Task: estimate the r2SCAN+rVV10 result for P21/m Bi2In4S9(101) on Fd-3m Si(111), fit 3.
Answer: shortest interfacial contact distance 2.17 Å

Task: estimate the r2SCAN+rVV10 result for Cs2LaYSe4 (P2/m).
Answer: occupation n_5p per Cs atom 6.0, centre of gravity of the occupied Cs 5p states with respect to the top of the valence band -8.07 eV, occupation n_5d per La atom 1.7, occupation n_4f per La atom 0.2, centre of gravity of the occupied La 4f states with respect to the top of the valence band -0.70 eV and occupation n_4d per Y atom 1.7

Q: What does r2SCAN+rVV10 give for CuGd2CsTeS3 (Cmcm)?
A: The energy above the convex hull is 0.0 meV per atom, the atomization energy per atom is 4.94 eV/atom, the ρ_calc is 5.72 g/cc and the ΔEf with SOC is -1.787 eV/atom.

Task: estimate the r2SCAN+rVV10 and r2SCAN result for ordered Ge0.5Si0.5As0.5P0.5 (P3m1).
Answer: αh 0.074, Eb (hole polaron) 3.5 meV, m_pol (holes) 0.33 mₑ and average energy of the polar longitudinal-optic modes 48 meV

Q: What does r2SCAN+rVV10 give for AlInN2(010) (Pmc2_1) [wurtzite (10-10)] on Ta3N5(110) (Cmcm)?
A: The work of separation per unit area is 2.45 J/m2, the shortest interfacial contact distance is 2.10 Å and the interface dipole is -0.90 eV.

Task: estimate the PBEsol result for LiCN (lithium cyanide) (Pnma).
Answer: effective mass of electrons 1.34 mₑ

Q: What does r2SCAN+U give for Ba2MgMo4O22Se4 (P1)?
A: The B/G ratio is 2.09, the speed of longitudinal sound waves is 4.19 km s⁻¹, the S-wave velocity VS is 2.27 km s⁻¹, the average acoustic velocity is 2.53 km s⁻¹, the Debye temperature θD is 304 K and the minimum lattice thermal conductivity is 0.79 W m-1 K-1.

Task: estimate the r2SCAN+rVV10 result for TaLiNa2Se4 (P-42m).
Answer: Vzz at the Na nucleus -1.00 ×10²¹ V/m², sodium electric field gradient (EFG) asymmetry parameter 0.16, magnitude of the Na quadrupole coupling constant 2.52 MHz, maximum sodium nuclear quadrupole resonance (NQR) frequency 1.27 MHz, Vzz at the Li nucleus -0.044 ×10²¹ V/m² and lithium electric field gradient (EFG) asymmetry parameter 0.00

Task: estimate the HSE06 result for AlNiFeTi (F-43m) (+3% biaxial strain in the (001) plane) (remark: doubtful).
Answer: density of states within about 0.2 eV of the Fermi energy 0.242 states/eV per atom, degree of spin polarisation around EF 82.87 % and maximum site-projected spin moment 1.744 μB

Task: estimate the r2SCAN+rVV10 result for CaRb2I2Br2 (I4/mmm).
Answer: Vzz at the Rb nucleus -0.64 ×10²¹ V/m², rubidium electric field gradient (EFG) asymmetry parameter 0.00, magnitude of the Rb quadrupole coupling constant 2.07 MHz, maximum rubidium nuclear quadrupole resonance (NQR) frequency 1.04 MHz, Vzz at the Ca nucleus 0.60 ×10²¹ V/m² and calcium electric field gradient (EFG) asymmetry parameter 0.00

Q: What does PBEsol give for Au3Li (P4/mmm) (on the lattice of Au3Zn) (remark: without LO-TO splitting)?
A: The top zone-centre optical mode is 381 cm⁻¹.

Task: estimate the LDA+U result for CoSrO6Cl (P312).
Answer: lowest zone-center optical phonon frequency (negative if imaginary) 135.6 cm⁻¹, mean electronic dielectric constant ε∞ 4.680 and n_avg (long-wavelength limit, mean over directions) 2.163

Q: What does r2SCAN+rVV10 give for BiSnPd (F-43m)?
A: The calculated band gap is 0.00 eV.

Task: estimate the r2SCANh result for Ca2Se3 (P-1).
Answer: calculated lowest direct band-gap energy E_dir 1.758 eV

Task: estimate the HSE06 result for Ag2GeTe2S (Cmc2_1).
Answer: calculated lowest direct bandgap 0.91 eV, calculated SOC-corrected band gap 0.62 eV and calculated spin-orbit-corrected direct band-gap energy 0.78 eV

Task: estimate the r2SCAN result for ZnFe2 (I4/mmm).
Answer: magnetisation μ0M 1.62 T and P(EF) -48 %

Task: estimate the HSE06 result for CrLuPoO6 (P-31c).
Answer: calculated band gap 1.80 eV

Task: estimate the r2SCAN result for ZnCr3B (Cmcm).
Answer: ρ_calc 6.28 g/cc, energy relative to competing phases 385 meV per atom, atomization energy per atom 3.44 eV/atom and density of states at the Fermi energy 0.34 per eV per atom

Experiment gives As (R-3m) a highest zone-centre phonon of 257 cm⁻¹ (A7, A1g mode, approximate, Raman spectroscopy).
Task: estimate the PET-OMAD-S (machine-learned potential) result for gray arsenic (R-3m) (remark: without LO-TO splitting).
Answer: top zone-centre optical mode 232 cm⁻¹

Q: What does optB88-vdW give for SrPbCl4 (P4/mmm)?
A: The lowest zone-center optical phonon frequency (negative if imaginary) is 45.57 cm⁻¹.

Task: estimate the r2SCAN result for PtCuLa4Ba2O10 (Cmmm).
Answer: size of the spin moment per copper atom with spin-orbit interaction included 0.61 μB and total spin magnetic moment with spin-orbit coupling 1.00 μB per formula unit

Task: estimate the Boltzmann equation in r2SCAN+U result for VMg3O4 (Cmmm) (temperature: 300, grain: 20).
Answer: average frequency-normalised phonon broadening at 300 K from r2SCAN+U Boltzmann transport calculations 0.68 % and proportion of κ_lat due to intermode phonon tunnelling at 300 K (Boltzmann transport, r²SCAN+U) 1.40 %

Q: What does PET-OMat-S (machine-learned potential) give for MgTi3N (Pm-3m)?
A: The bulk elastic modulus is 139 GPa.

Task: estimate the r2SCAN result for Sn2In8Zn (C2/m).
Answer: g(EF) 0.39 per eV per atom

Task: estimate the r2SCAN result for Sn8InBa2 (P-1).
Answer: PDOS(EF) of barium 5d orbitals per eV per atom of Ba 0.29, PDOS(EF) of indium 5s orbitals per eV per atom of In 0.070, PDOS(EF) of indium 5p orbitals per eV per atom of In 0.14, PDOS(EF) of tin 5s orbitals per eV per atom of Sn 0.057 and PDOS(EF) of tin 5p orbitals per eV per atom of Sn 0.30

Q: What does r2SCAN+rVV10 give for Hg3CdTe4 (Pmn21)?
A: The rms displacement u_rms of Hg along [100] at T = 298 K is 0.220 Å, the RMS atomic displacement (Hg, b axis, 298 K) is 0.224 Å, the 298 K rms displacement ⟨u_c²⟩^(1/2) of mercury atoms is 0.224 Å, the rms displacement u_rms of Cd along [100] at T = 298 K is 0.177 Å, the RMS atomic displacement (Cd, b axis, 298 K) is 0.183 Å and the 298 K rms displacement ⟨u_c²⟩^(1/2) of cadmium atoms is 0.182 Å.

Q: What does PBEsol give for a Sc-for-Y substitution (16-fold site) in Zn2Cu7Y3 (C2/m) (1 in 9)?
A: The density of states within about 0.4 eV of the Fermi energy is 0.578 states/eV per atom.

Q: What does r2SCAN give for Nb5Si3 (pentaniobium trisilicide) (I4/mcm)?
A: The average energy of a set of vacancies is 2.08 eV.

Q: What does PET-OMat-S (machine-learned potential) give for Al2NiPtIr2 (P4mm)?
A: The atomic volume is 13.6 Å³ per atom.

Task: estimate the HSE06 result for Zn2Ge4(NH3)4(CH3)4SeS7 (P1).
Answer: atomic volume 19.0 Å³ per atom

Q: What does r2SCAN shifted to the HSE06 gap give for W2O11P2 (Pnnm)?
A: The refractive index along the a axis at 589 nm is 2.02, the refractive index along the b axis at 589 nm is 2.07 and the real part of the refractive index for E ∥ c at 589 nm is 1.96.

Task: estimate the r2SCAN result for CuAuO2 (R-3m).
Answer: PDOS(EF) of copper 3d orbitals per eV per atom of Cu 0.15, PDOS(EF) of gold 5d orbitals per eV per atom of Au 0.26 and PDOS(EF) of oxygen 2p orbitals per eV per atom of O 0.11